{"compound": "chalcopyrite silver aluminum ditelluride", "system": "element: Ag", "method": "HSE06", "average binding energy Eb of Ag inserted into the lattice voids [eV]": -0.37, "volumetric strain ΔV/V0 due to filling with Ag [%]": 54.7, "energy above competing phases after full Ag insertion [meV/atom]": 187, "theoretical electronic band gap with the voids filled by Ag atoms [eV]": 0.00}